Within r²SCAN, Ta3Nb2W3 (#71) is found to have a formation energy relative to the convex hull of 40 meV per atom, a crystal binding energy relative to isolated atoms of 7.62 eV atom⁻¹, a density of states at the Fermi energy of 0.85 per eV per atom, a γ_bare of 16.08 mJ/(mol K²), a density ρ of 15.56 g/cm3 and a SOC-corrected formation energy of -0.034 eV atom⁻¹.

Within r²SCAN, CaY2Mg2 (#63) is found to have a formation energy relative to the convex hull of 44 meV per atom, a crystal binding energy relative to isolated atoms of 2.79 eV atom⁻¹, a density of states at the Fermi energy of 0.83 per eV per atom, a γ_bare of 9.75 mJ/(mol K²) and a density ρ of 2.93 g/cm3.

Zr2TaMoC4 (#10) was studied in PBEsol+DMFT, where its γ equals 6.088 mJ/(mol K²).

Within r²SCAN, Sc3Mg2Pd2 (#12) is found to have a formation energy relative to the convex hull of 57 meV per atom, a crystal binding energy relative to isolated atoms of 3.88 eV atom⁻¹, a density of states at the Fermi energy of 0.72 per eV per atom, a γ_bare of 11.83 mJ/(mol K²) and a density ρ of 4.53 g/cm3.

Within r2SCAN, quasi-harmonic to first order, at constant pressure, with the electrons' part, if any, mullite-type Bi2Al4O9 is found to have a r2SCAN isobaric heat capacity at room temperature of 266 J/(mol K).

Ba2Pd5B4 (#12) was studied in r²SCAN, where its formation energy relative to the convex hull equals 90 meV per atom, its crystal binding energy relative to isolated atoms equals 4.93 eV atom⁻¹, its density of states at the Fermi energy equals 0.30 per eV per atom, its γ_bare equals 7.8 mJ/(mol K²) and its density ρ equals 7.83 g/cm3.

NaLiCrCl6 (#149) was studied in r2SCAN+U, where its formation energy relative to the convex hull equals 88 meV per atom, its density of states at the Fermi energy equals 0.60 per eV per atom, its γ_bare equals 12.69 mJ/(mol K²) and its density ρ equals 2.45 g/cm3.

Within r²SCAN, La2Au2SnGe (P3m1) is found to have a formation energy relative to the convex hull of 22 meV per atom, a crystal binding energy relative to isolated atoms of 4.59 eV atom⁻¹, a density of states at the Fermi energy of 0.16 per eV per atom, a γ_bare of 2.28 mJ/(mol K²), a density ρ of 9.45 g/cm3 and a SOC-corrected formation energy of -0.961 eV atom⁻¹.

Within PBEsol+DMFT, Au3Pd2In (#187) is found to have a γ of 4.530 mJ/(mol K²).

La2SiO5 (P21/c) was studied in r²SCAN, where its Cv(50 K) equals 27.2 J/(mol K), its Cv(100 K) equals 69.6 J/(mol K), its Cv(200 K) equals 122.4 J/(mol K), its Cv(298 K) equals 149.6 J/(mol K), its Cv(600 K) equals 182.4 J/(mol K) and its Cv(1000 K) equals 192.8 J/(mol K).

Within PBEsol+DMFT, MoIrRh3Ni3 (#115) is found to have a γ of 44.768 mJ/(mol K²).

LaMo2Si2C (#123) was studied in GGA-PBEsol, where its lowest optical-branch frequency at the BZ center (negative for an imaginary mode) equals 127.9 cm^-1, its mean linear thermal expansivity at room temperature equals 7.024 ppm/°C, its macroscopic Grüneisen parameter at room temperature equals 1.678, its Cp at room temperature equals 131.04 J/(mol K) and its S_298.15 equals 145.86 J/(mol K).

Fe3Co5 (#69) was studied in r²SCAN, where its formation energy relative to the convex hull equals 53 meV per atom, its crystal binding energy relative to isolated atoms equals 4.82 eV atom⁻¹, its density of states at the Fermi energy equals 0.58 per eV per atom, its γ_bare equals 11.04 mJ/(mol K²) and its density ρ equals 8.50 g/cm3.

LaRhPt (#74) was studied in r²SCAN, where its formation energy relative to the convex hull equals 0.0 meV per atom, its crystal binding energy relative to isolated atoms equals 5.99 eV atom⁻¹, its density of states at the Fermi energy equals 0.65 per eV per atom, its γ_bare equals 4.62 mJ/(mol K²), its density ρ equals 12.55 g/cm3 and its SOC-corrected formation energy equals -0.966 eV atom⁻¹.

Sr5Zn5Ga2 (#12) was studied in r²SCAN, where its formation energy relative to the convex hull equals 78 meV per atom, its crystal binding energy relative to isolated atoms equals 2.08 eV atom⁻¹, its density of states at the Fermi energy equals 0.70 per eV per atom, its γ_bare equals 19.7 mJ/(mol K²) and its density ρ equals 4.41 g/cm3.

amorphous Zr53Hf34P13 was studied in r²SCAN (remark: a learned potential made the glass; some cells are partly ordered), where its DOS at EF equals 0.96 per eV per atom and its bare linear-in-T coefficient of the electronic specific heat equals 2.8 ×10⁻⁴ k_B/K per atom.